Simulation summary

## Cs4BaU3O12 (Im-3m)
DFT-r2SCAN results
total spin moment: 0.00 μB/formula unit